With DFT-PBEsol, we obtain for TiHfPb₂O₆ [Pmm2] a volume of the unit cell of 133.1 Å³, a number of formula units Z of 1 and a volume per atom of 13.31 Å³. With DFT (r2SCAN), we obtain for ZrCuTlSe₃ [Cmcm] a volume of the unit cell (Z = 4) of 579.1 Å³. With DFT-PBEsol, we obtain for Al₂In₂As₃Sb [R3m] a volume of the unit cell (hexagonal axes) of 647.0 Å³ and a number of formula units Z of 3. With r²SCAN+rVV10, we obtain for BiAuCa [P6₃mc] a volume of the unit cell (6 atoms) of 154.0 Å³. Calculations on SnPb2Se3 [P-3m1] with SevenNet-l3i5 (machine-learned potential) yield a volume of the unit cell of 176.1 Å³ and a number of atoms in the cell of 6. With DFT-PBE, we obtain for B20 CoGe [P213] a volume of the unit cell of 99.81 Å³ and a number of formula units Z of 4. With PET-MAD-S 1.6 (machine-learned potential), we obtain for AgLuFr₂Br₆ [Fm-3m] a volume of the unit cell (40 atoms) of 1408 Å³. Calculations on HfSc₂Mg [P4/mmm] with MACE-MPA-0 (machine-learned potential) yield a volume of the unit cell (Z = 1) of 92.76 Å³. With LAK, we obtain for Pd₃Ru [Pm-3m] a volume of the unit cell of 62.66 Å³, a number of formula units Z of 1 and a volume per atom of 15.66 Å³. Calculations on vacancy-ordered double perovskite Cs2SnCl6 [Fm-3m] with PET-OMAD-S (machine-learned potential) yield a volume of the unit cell of 1108 Å³, a number of atoms in the cell of 36 and a volume per atom of 30.77 Å³. Calculations on Pt₂La₂O₅ [P4₂/m] with DFT (r2SCAN) yield a volume of the unit cell (Z = 2) of 255.2 Å³ and a volume per atom of 14.18 Å³. Calculations on Pt₉FeTi₂ [P4/mmm] with EAM (force field) (remark: not the ground state) yield a volume of the unit cell of 179.2 Å³ and a number of atoms in the cell of 12. With DFT (r2SCAN), we obtain for MnZn5 [Cmmm] a volume of the unit cell (Z = 2) of 167.4 Å³. With HISS, we obtain for Mo₄Ru₃Nb₂ [P-3m1] a volume of the unit cell (Z = 1) of 137.2 Å³ and a volume per atom of 15.24 Å³. With DFT (r2SCAN), we obtain for NiCo₃Ta₂Si₄ [P-4m2] a volume of the unit cell of 125.3 Å³ and a number of atoms in the cell of 10. Calculations on HgZn3Ga4As4Te4 [Pm] with r²SCAN+rVV10 yield a volume of the unit cell of 413.1 Å³ and a number of formula units Z of 1. With DFT (r2SCAN), we obtain for GaPd₄Ni₂Si₅ [Pmc2₁] a volume of the unit cell of 334.1 Å³, a number of formula units Z of 2 and a volume per atom of 13.92 Å³. Calculations on W₃N₂ [R-3m] with hybrid DFT (HSE06) yield a volume of the unit cell (hexagonal axes, Z = 3) of 167.2 Å³ and a volume per atom of 11.15 Å³. Calculations on zinc nitride (Zn₃N₂) [P6/mmm] with DFT (r2SCAN) yield a volume of the unit cell of 136.2 Å³ and a number of formula units Z of 1. Calculations on Pd₂FeTi [I4/mmm] with r²SCAN-L yield a volume of the unit cell of 115.8 Å³, a number of formula units Z of 2 and a volume per atom of 14.47 Å³. With DFT-PBEsol, we obtain for pyrite-type platinum diphosphide a volume of the unit cell of 185.4 Å³ and a number of formula units Z of 4. Calculations on InCsI₂ [Amm2] with r²SCAN+rVV10 yield a volume of the unit cell (Z = 2) of 336.9 Å³. Calculations on TiCu₂Au₂S₄ [I-42m] with HISS yield a volume of the unit cell (Z = 2) of 353.8 Å³. Calculations on Ti4Si5Ge3 [Cm] with PET-OMat-S (machine-learned potential) yield a volume of the unit cell (24 atoms) of 362.9 Å³.